DFT results

- TiV2Nb2Cr2 (space group C2/m, No. 12): DFT (r2SCAN) mean interatomic distance between titanium and its 2 nearest neighbouring atoms 2.670 Å, mean interatomic distance between vanadium and its 2 nearest neighbouring atoms 2.441 Å